Simulation summary

## rhombohedral SbInPAs (R3m)
vdW-DF-C09 results
remark: doubtful: the cells may differ in a second way, such as a distortion that only some of them made, so their differences needn't come from the stated change
V/N: 29.8 Å³/atom

## AgPbBr4 (P21/c)
r2SCAN+rVV10 results
V/N: 31.3 Å³/atom